First-principles data

Al2AgLiTe4 (I-4); DFT (r2SCAN); unit cell volume (16 atoms): 486.3 Å³; volume per atom: 30.39 Å³
GaAs; DFT-LDA; unit cell volume: 178.7 Å³; number of formula units Z: 4
FeLi3N2 (Ibam); DFT (r2SCAN); unit cell volume: 220.1 Å³; number of formula units Z: 4; volume per atom: 9.170 Å³
Al2MgSiP4 (Cm); DFT (r2SCAN); unit cell volume (48 atoms): 995.0 Å³
Au4Ta2Nb3Zr (Amm2); PET-MAD-S 1.6 (machine-learned potential); unit cell volume: 362.0 Å³; number of atoms in the cell: 20
Ga2CuCa3 (Pnma); DFT (r2SCAN); unit cell volume (24 atoms): 607.2 Å³
Ti2CTe (R3m); DFT (r2SCAN); unit cell volume (hexagonal axes, 12 atoms): 181.2 Å³
MoW2Ta (C2/m); HISS; unit cell volume: 128.5 Å³; number of formula units Z: 2
Pb3SnO4 (Pmm2); rev-vdW-DF2; unit cell volume: 158.3 Å³; number of formula units Z: 1
Fe2ScGe (P6_3/mmc); DFT (PBEsol); unit cell volume (8 atoms): 119.4 Å³; volume per atom: 14.92 Å³
WPb4BaO8 (F-43m); DFT (r2SCAN); unit cell volume (56 atoms): 1156 Å³
Cd5Se3Te2 (R3m); mBEEF; unit cell volume (hexagonal axes): 950.7 Å³; number of formula units Z: 3; volume per atom: 31.69 Å³
CrYCl6 (C2); r2SCAN+U+rVV10; unit cell volume (Z = 2): 413.4 Å³; volume per atom: 25.84 Å³
MgAl2GeO6 (R3); DFT (r2SCAN); unit cell volume (hexagonal axes, Z = 3): 270.3 Å³
Rh7Mg4Ge6 (Im-3m); DFT (r2SCAN); unit cell volume: 526.0 Å³; number of formula units Z: 2; volume per atom: 15.47 Å³
UZnO4 (Imma); r2SCAN+rVV10; unit cell volume (Z = 4): 292.6 Å³
CuAl2Sn2P5 (C2); r2SCAN+rVV10; unit cell volume (Z = 4): 862.0 Å³; volume per atom: 21.55 Å³
C6H6IN (P2_1/m); r2SCAN+D3(BJ); unit cell volume (28 atoms): 328.3 Å³
In2AlCu9 (Immm); DFT (PBEsol); unit cell volume (Z = 2): 314.0 Å³
PtK3H6 (P-3m1); DFT (PBEsol); unit cell volume: 200.4 Å³; number of atoms in the cell: 10
SnOs2Zr (Fm-3m); DFT (r2SCAN); unit cell volume: 271.7 Å³; number of formula units Z: 4
GeSb2Te4 (R3m); DFT-LDA; unit cell volume (hexagonal axes): 627.9 Å³; number of atoms in the cell: 21
Rb3SF (Pm-3m); SevenNet-l3i5 (machine-learned potential); unit cell volume (5 atoms): 154.6 Å³; volume per atom: 30.92 Å³
ZnFeGe2O6 (P21/c); r2SCAN+U; unit cell volume: 471.2 Å³; number of atoms in the cell: 40
defect chalcopyrite HgGa2Te4 (I-4); r2SCAN+rVV10; unit cell volume: 447.5 Å³; number of formula units Z: 2
PbSnCd2PSb3 (P1); DFT (r2SCAN); unit cell volume: 265.2 Å³; number of formula units Z: 1
PtY2Li (Fm-3m); DFT (PBEsol); unit cell volume (Z = 4): 336.5 Å³
B2 FeCo (Pm-3m); MACE-MPA-0 (machine-learned potential); unit cell volume (Z = 1): 23.32 Å³
LaYBi (Fmmm); HISS; unit cell volume: 745.7 Å³; number of atoms in the cell: 24; volume per atom: 31.07 Å³
Ga4Al3N4As3 (Imm2); DFT (r2SCAN); unit cell volume: 430.8 Å³; number of formula units Z: 2
wolframite-type ScNbO4 (P2/c); r2SCAN-L; unit cell volume: 140.3 Å³; number of formula units Z: 2
ZnHgCdSe3 (Cm); Stillinger-Weber (force field); unit cell volume (12 atoms): 313.0 Å³